Computed values

We ran rev-vdW-DF2 on FeMoO₄Cl (space group P4/nmm) (remark: not the ground state) and found that its cell volume is 239.7 Å³, its number of formula units Z is 2 and its volume per atom is 17.12 Å³.
We ran PET-OMat-S (machine-learned potential) on TaNbC$_{2}$ (space group P$\bar{6}$) and found that its cell volume is 147.9 Å³ and its number of formula units Z is 3.
When CsYTeSe (space group R3m) is calculated with DFT-r2SCAN, the cell volume (hexagonal axes) is 433.0 Å³ and the number of formula units Z is 3.
When SnO$_{2}$ (space group P6$_{3}$/mmc) is calculated with DFT-PBE, the cell volume (Z = 4) is 367.7 Å³.
We ran r2SCAN+rVV10 on RbNbO(AsO$_{4}$)Cl (space group P4/nmm) and found that its cell volume (Z = 2) is 339.3 Å³ and its volume per atom is 18.85 Å³.
We ran DFT-PBEsol on Sc$_{2}$GeTe$_{4}$ (space group C2/m) and found that its cell volume is 398.1 Å³ and its number of atoms in the cell is 14.
When Si$_{2}$PN$_{3}$ (space group P2$_{1}$) is calculated with DFT-r2SCAN, the cell volume (12 atoms) is 129.9 Å³ and the volume per atom is 10.82 Å³.
When Cu3Au-type Pt$_{3}$Pb is calculated with revTPSS, the cell volume is 66.92 Å³, the number of formula units Z is 1 and the volume per atom is 16.73 Å³.
We ran DFT-PBEsol on Mg$_{2}$Zn$_{3}$Te$_{5}$ (space group R3m) and found that its cell volume (hexagonal axes) is 899.4 Å³ and its number of formula units Z is 3.
We ran r2SCAN+rVV10 on P4O6 (space group P21/m) and found that its cell volume is 297.4 Å³ and its number of atoms in the cell is 20.
We ran MACE-MPA-0 (machine-learned potential) on NaFeP (space group P4/nmm) and found that its cell volume (Z = 2) is 96.85 Å³.
We ran r2SCAN+D3(BJ) on rorisite (CaFCl) and found that its cell volume (Z = 2) is 100.9 Å³.
We ran PET-OMat-S (machine-learned potential) on In$_{2}$GaAlN$_{4}$ (space group I$\bar{4}$) and found that its cell volume is 214.6 Å³ and its number of formula units Z is 2.
When Cu2BiScSe4 (space group Amm2) is calculated with vdW-DF-cx, the cell volume is 389.7 Å³, the number of atoms in the cell is 16 and the volume per atom is 24.35 Å³.
When GaB$_{4}$As$_{3}$PSb (space group P1) is calculated with DFT-PBEsol, the cell volume (Z = 1) is 154.3 Å³.
We ran r2SCAN+rVV10 on Na$_{2}$Cd$_{12}$Se$_{2}$S$_{13}$ (space group P1) and found that its cell volume is 716.0 Å³ and its number of atoms in the cell is 29.
We ran DFT-r2SCAN on cubic perovskite BaSnO$_{3}$ and found that its cell volume (5 atoms) is 70.60 Å³.
When BaAg$_{5}$ (space group P6/mmm) is calculated with DFT-PBEsol, the cell volume (6 atoms) is 130.0 Å³.
When CsCl-type LaZn is calculated with DFT-HSE06, the cell volume (Z = 1) is 54.15 Å³.
When Ni$_{4}$Sb$_{3}$Te$_{5}$ (space group R3) is calculated with r2SCAN+rVV10, the cell volume (hexagonal axes) is 761.0 Å³ and the number of atoms in the cell is 36.
When PdPt3 (space group P63/mmc) is calculated with DFT-r2SCAN, the cell volume is 122.1 Å³ and the number of formula units Z is 2.
When TiNb$_{4}$C$_{2}$N$_{3}$ (space group R$\bar{3}$m) is calculated with DFT-PBE, the cell volume (hexagonal axes) is 323.3 Å³ and the number of atoms in the cell is 30.
When Hf$_{4}$V$_{3}$MoGa$_{4}$ (space group I$\bar{4}$2m) is calculated with PET-OMat-S (machine-learned potential), the cell volume is 410.4 Å³ and the number of atoms in the cell is 24.
When Zn$_{3}$N$_{2}$ (space group R$\bar{3}$c) is calculated with DFT-HSE06, the cell volume (hexagonal axes, Z = 6) is 339.9 Å³ and the volume per atom is 11.33 Å³.